First-principles data

r2SCAN gives rhombohedral Rb2SiTe3O12 (R-3m, No. 166) a formation enthalpy of -1.60 eV atom⁻¹. MACE-MPA-0 (machine-learned potential) predicts that tetragonal Fe3MoTa4 (I4/mmm, No. 139) has a formation enthalpy of -0.16 eV atom⁻¹. HSE06 + SOC predicts that holes in TiAsTe (Immm) has a (PF/τ)_max (300 K) of 2.3 ×10¹⁰ W/(m K² s), a (PF/τ)_max (600 K) of 10 ×10¹⁰ W/(m K² s) and a (PF/τ)_max (900 K) of 18 ×10¹⁰ W/(m K² s). PET-MAD-S 1.6 (machine-learned potential) predicts that KTlCl4 (I41/a) has a formation enthalpy of -1.39 eV atom⁻¹. r2SCAN+rVV10 gives triclinic KC2O4N5·2H2O (P1, No. 1) a ∂Eg/∂p of -78.4 meV/GPa, a computed dE_g/d ln V of 1.23 eV, a computed derivative of the smallest direct gap with respect to ln V of 1.25 eV and a modulus of hydrostatic compression of 15.7 GPa. r2SCAN gives orthorhombic PdSr2H4 (Pnma, No. 62) an electron effective mass mn* (density of states) of 1.6 m₀, a Nc at 300 K of 5e+19 cm^-3, a ΔE to next CB of 0.00 eV, a hole effective mass mh* of 0.98 m₀, a valence-band density-of-states effective mass of 1.7 m₀ and an effective density of states in the valence band at 300 K of 5.5e+19 cm^-3. PET-MAD-S 1.6 (machine-learned potential) predicts that tetragonal ZnMgSr2N (P4/mmm, No. 123) has a formation enthalpy of -0.45 eV atom⁻¹. r2SCAN+rVV10 predicts that monoclinic ordered InSb0.5P0.5 (Cm, No. 8) has an electron effective mass mn* (density of states) of 0.036 m₀, a Nc at 300 K of 1.7e+17 cm^-3, a ΔE to next CB of 0.54 eV, a hole effective mass mh* of 0.20 m₀, a valence-band density-of-states effective mass of 0.50 m₀ and an effective density of states in the valence band at 300 K of 8.9e+18 cm^-3. G0W0 from r2SCAN gives monoclinic SrBa2Cs2O4 (C2/m, No. 12) a computed Eg^G₀W₀ of 2.80 eV. r2SCAN gives monoclinic Ba2CuB2O6(100) surface (C2/m, No. 12) (terminated by Ba over O) a surface energy γ of 0.71 J/m2. r2SCAN+U gives rhombohedral NiZn7O8 (R3m, No. 160) a compression modulus of 148 GPa. r2SCAN gives orthorhombic In9Ag4Sc11 (Cmmm, No. 65) an indium 5p occupation number per atom of 2.6 and a normalized first moment of the occupied In 5p projected density of states about EF of -2.60 eV. HSE06 predicts that monoclinic FeSn2B2O6 (C2/m, No. 12) has a computed minimum direct band gap of 1.96 eV and a computed band gap with SOC of 1.89 eV. r2SCAN predicts that tetragonal Sn5Al2Ba2 (P4/mmm, No. 123) has an interband contribution to ε2 at 0.5 eV of 88, an interband contribution to ε2 at 0.75 eV of 58, an interband contribution to ε2 at 1 eV of 45, an interband contribution to ε2 at 1.25 eV of 38, an interband contribution to ε2 at 1.5 eV of 34 and an interband contribution to ε2 at 2 eV of 21. r2SCAN+U gives the (100) surface of Ni2SiO4 (Fd-3m) a surface energy γ of 1.62 J/m2. r2SCAN+rVV10 gives monoclinic SnRb2I5 (Cm, No. 8) an unscreened plasma frequency of 1.77 eV, a r.m.s. Fermi speed of 5.28 ×10⁵ m/s, an interconnect figure of merit ρλ of 84.8 ×10⁻¹⁶ Ω m², a minimum plasma frequency of 0.35 eV, a largest principal plasma frequency of 2.99 eV and a product of resistivity and electron mean free path along the most favourable axis of 29.8 ×10⁻¹⁶ Ω m².